Crystal & Symmetry & Method & Result \\
\hline
rhombohedral Zr$_{3}$La$_{5}$N$_{8}$ & R$\bar{3}$m, rhombohedral & r²SCAN & energy above hull 55 meV/atom; cohesive energy 6.34 eV/atom; states at Fermi level 0.26 per eV per atom; unenhanced Sommerfeld coefficient 9.6 mJ/(mol K²); density 7.21 g/cm³ \\
triclinic Ir$_{3}$CuBa$_{2}$O$_{12}$ & P$\bar{1}$, triclinic & r2SCAN+U & energy above hull 29 meV/atom; states at Fermi level 0.31 per eV per atom; unenhanced Sommerfeld coefficient 13.1 mJ/(mol K²); density 7.89 g/cm³; formation energy with spin-orbit coupling -1.426 eV/atom \\
orthorhombic Cu$_{5}$SrP$_{3}$ & Cmcm, orthorhombic & r²SCAN & energy above hull 0.0 meV/atom; cohesive energy 3.91 eV/atom; states at Fermi level 0.35 per eV per atom; unenhanced Sommerfeld coefficient 7.29 mJ/(mol K²); density 6.10 g/cm³ \\
SrTi2Nb2O6 & P4/mmm & r2SCAN+U & energy above hull 51 meV/atom; states at Fermi level 0.15 per eV per atom; unenhanced Sommerfeld coefficient 3.8 mJ/(mol K²); density 5.74 g/cm³ \\
RhPt12In3 & P4/mmm & r²SCAN & energy above hull 10 meV/atom; cohesive energy 5.37 eV/atom; states at Fermi level 0.81 per eV per atom; unenhanced Sommerfeld coefficient 30.6 mJ/(mol K²); density 18.21 g/cm³; formation energy with spin-orbit coupling -0.297 eV/atom \\
orthorhombic PdRhNiZr & Pmmm, orthorhombic & r²SCAN & energy above hull 27 meV/atom; cohesive energy 5.63 eV/atom; states at Fermi level 0.65 per eV per atom; unenhanced Sommerfeld coefficient 6.12 mJ/(mol K²); density 10.12 g/cm³ \\
tetragonal Cr$_{2}$V & I4/mmm, tetragonal & r²SCAN & energy above hull 32 meV/atom; cohesive energy 3.85 eV/atom; states at Fermi level 0.65 per eV per atom; unenhanced Sommerfeld coefficient 4.62 mJ/(mol K²); density 6.72 g/cm³ \\
orthorhombic Al$_{5}$Pt$_{3}$La & Pnma, orthorhombic & r²SCAN & energy above hull 0.0 meV/atom; cohesive energy 5.44 eV/atom; states at Fermi level 0.36 per eV per atom; unenhanced Sommerfeld coefficient 7.56 mJ/(mol K²); density 9.00 g/cm³; formation energy with spin-orbit coupling -1.110 eV/atom \\